Compound & Symmetry & Theory & Remark & Result \\
\hline
Co4PtCu & Pmm2 & BEEF-vdW & - & unit-cell volume 73.00 Å³; number of atoms in the cell 6 \\
rubidium copper bromide (RbCuBr$_2$) & Cmcm, orthorhombic & r²SCAN+rVV10 & - & conventional cell volume 467.4 Å³; number of formula units Z 4; volume per atom 29.21 Å³ \\
Na2TlBiCl6 & R3 & r²SCAN+rVV10 & - & volume of the conventional unit cell (hexagonal axes, 30 atoms) 845.4 Å³ \\
MoPt2-type Pt$_2$V & - & MEAM (force field) & - & conventional cell volume (Z = 2) 86.30 Å³ \\
Hf2ZrSe6 & Cm & mBEEF & - & unit cell volume 472.6 Å³; number of atoms in the cell 18 \\
Sb$_4$Sc$_5$Te & Immm, orthorhombic & r2SCAN & - & unit cell volume 511.2 Å³; number of atoms in the cell 20 \\
C$_5$HfSi$_4$ & P3m1, trigonal & r2SCAN & - & volume of the unit cell 113.8 Å³; number of atoms in the cell 10 \\
barium phosphide (Ba$_3$P$_{14}$) & R32, rhombohedral & r²SCAN+rVV10 & - & unit cell volume (hexagonal axes, 51 atoms) 1338 Å³; volume per atom 26.24 Å³ \\
BaAl2SnO6 & P4/mmm & SevenNet-0 (machine-learned potential) & - & cell volume 112.3 Å³; number of formula units Z 1 \\
Co$_2$LaO$_8$PrSrTh & P4mm, tetragonal & r²SCAN+U & - & cell volume V 199.1 Å³; number of formula units Z 1 \\
ordered ZnSe$_{0.5}$Te$_{0.5}$ & P2, monoclinic & Stillinger-Weber (force field) & doubtful: it relaxed to a cell whose proportions differ from the given one's by over 8% & conventional cell volume 291.2 Å³; number of atoms in the cell 12; volume per atom 24.26 Å³ \\
intermetallic Ta$_3$Rh & Fm$\bar{3}$m, cubic & HSE06 & - & unit cell volume 266.1 Å³; number of formula units Z 4; volume per atom 16.63 Å³ \\
C8H6N2O2Te4 & P-1 & r²SCAN+D3(BJ) & - & cell volume (22 atoms) 319.6 Å³ \\
lutetium tantalum oxide (LuTaO$_4$) & Pc, monoclinic & LDA & - & unit cell volume (12 atoms) 139.4 Å³; volume per atom 11.62 Å³ \\
Re2S3Se & P3m1 & PBE+D3(BJ) & - & unit cell volume (6 atoms) 104.4 Å³; volume per atom 17.41 Å³ \\
CsSnBr3 & R-3c & HSE06 & - & unit-cell volume (hexagonal axes, Z = 6) 1196 Å³; volume per atom 39.87 Å³ \\
intermetallic SrAg$_2$Al$_2$ & I4/mmm, tetragonal & PET-OMAD-S (machine-learned potential) & - & unit cell volume (10 atoms) 216.0 Å³ \\
SrCaTi2N4 & P4mm & vdW-DF2 & - & cell volume V 118.5 Å³; number of formula units Z 1 \\
intermetallic Ti$_3$Mo & Imma, orthorhombic & PBEsol & - & unit cell volume (16 atoms) 254.7 Å³ \\
lanthanum iridium germanide (LaIrGe$_3$) & I4mm, tetragonal & PET-OMat-S (machine-learned potential) & - & unit-cell volume (Z = 2) 204.1 Å³; volume per atom 20.41 Å³ \\
S$_2$Se$_2$Tl$_3$V & Fmm2, orthorhombic & vdW-DF2 & - & cell volume (32 atoms) 1031 Å³; volume per atom 32.23 Å³ \\
IrGa2 & Fm-3m & r2SCAN & - & cell volume V (12 atoms) 203.3 Å³ \\
potassium cadmium titanium oxide (K$_2$CdTiO$_4$) & I$\bar{4}$, tetragonal & PBEsol & - & unit cell volume 277.2 Å³; number of formula units Z 2; volume per atom 17.33 Å³ \\
molybdenum aluminum silicide (Mo$_6$AlSi) & Pm$\bar{3}$, cubic & r2SCAN & - & volume of the unit cell (Z = 1) 118.8 Å³ \\